Q: What does r2SCAN+rVV10 give for NaBiV2O6 [P4mm]?
A: The magnetic moment is 0.00 μB/formula unit.

Q: What does r2SCAN+rVV10 give for Cr2TeO6 [P42/mnm] (remark: other calculations of this phase find no net moment)?
A: The magnetic moment is 6.00 μB/formula unit.

Task: estimate the r²SCAN result for K2LiVO4 [I-4].
Answer: magnetic moment 0.00 μB/formula unit

Q: What does r²SCAN give for Pd3AuSb6Te2 [R-3]?
A: The magnetic moment is 0.00 μB/formula unit.

Q: What does PBEsol+SOC give for Fe8Ga2AlZn [P-1] (remark: another spin order may be lower)?
A: The magnetic moment is 18.02 μB/formula unit.

Q: What does r²SCAN give for CaLaMgTaO6 [P21]?
A: The magnetic moment is 0.00 μB/formula unit.

Q: What does TASK give for helvine (Be3Mn4Si3O12S) (remark: not the ground state)?
A: The magnetic moment is 20.00 μB/formula unit.

Task: estimate the HSE06+D3 result for PbSbSeSF [C2/m].
Answer: magnetic moment 0.00 μB/formula unit

Task: estimate the GGA-PBE result for TaCrN2 [Imm2] (remark: another spin order may be lower).
Answer: magnetic moment 0.83 μB/formula unit

Q: What does r²SCAN give for Sr3NiRu2O9 [C2/c]?
A: The magnetic moment is 0.00 μB/formula unit.

Task: estimate the GGA-PBEsol result for CoZnOS [P3m1] (remark: another spin order may be lower).
Answer: magnetic moment 2.95 μB/formula unit

Q: What does r²SCAN give for K2Li2(SeO3)(SeO4) [P1]?
A: The magnetic moment is 0.00 μB/formula unit.

Q: What does r²SCAN give for B2 ScCu [Pm-3m]?
A: The magnetic moment is 0.00 μB/formula unit.

Q: What does r²SCAN give for GdAuZn2Ga [I-4m2] (remark: another spin order may be lower)?
A: The magnetic moment is 7.37 μB/formula unit.

Task: estimate the GGA-PBE result for Cu3ZnO4 [Cmmm].
Answer: magnetic moment 0.00 μB/formula unit

Q: What does r²SCAN give for Sc4Bi3Te [Pm-3m]?
A: The magnetic moment is 0.00 μB/formula unit.

Q: What does r²SCAN give for Pb2Ti3O8 [C2/m]?
A: The magnetic moment is 0.00 μB/formula unit.

Task: estimate the mBEEF result for BaFeSO6 [P312] (remark: another spin order may be lower).
Answer: magnetic moment 2.00 μB/formula unit

Task: estimate the AM05 result for CoZnO2 [P-4m2].
Answer: magnetic moment 0.00 μB/formula unit

Q: What does GGA-PBEsol give for H4FeO2Br2 [C2/m] (remark: other calculations of this phase find no net moment)?
A: The magnetic moment is 4.00 μB/formula unit.

Q: What does r²SCAN give for TlPd2TiO5 [Cmmm] (remark: the magnetic order is undecided)?
A: The magnetic moment is 0.07 μB/formula unit.

Q: What does r²SCAN give for AgBiCl4 [P2/c]?
A: The magnetic moment is 0.00 μB/formula unit.

Q: What does r²SCAN give for Cu9O10 [P2/m] (remark: the magnetic order is undecided)?
A: The magnetic moment is 3.00 μB/formula unit.

Q: What does r²SCAN give for SrZnBiF [P4/nmm]?
A: The magnetic moment is 0.00 μB/formula unit.

Task: estimate the GGA-PBEsol result for Co2FeSi [Fm-3m].
Answer: magnetic moment 5.27 μB/formula unit

Q: What does r2SCAN+U give for copper aluminate [I41/amd]?
A: The magnetic moment is 0.00 μB/formula unit.

Q: What does r²SCAN give for CdSiF6 [R-3]?
A: The magnetic moment is 0.00 μB/formula unit.

Task: estimate the r²SCAN result for K2Co2P2O9 [P-1].
Answer: magnetic moment 0.00 μB/formula unit

Q: What does r²SCAN give for magnesium scandium sulfide [Fd-3m]?
A: The magnetic moment is 0.00 μB/formula unit.

Q: What does GGA-PBEsol give for Ce2Pt4ZnAl3 [P-4m2] (remark: another spin order may be lower)?
A: The magnetic moment is 1.27 μB/formula unit.

Q: What does GGA-PBEsol give for Sc2PbN [P63/mmc]?
A: The magnetic moment is 0.00 μB/formula unit.

Task: estimate the r2SCAN+rVV10 result for Nb4C2SCl2 [R3m].
Answer: magnetic moment 0.00 μB/formula unit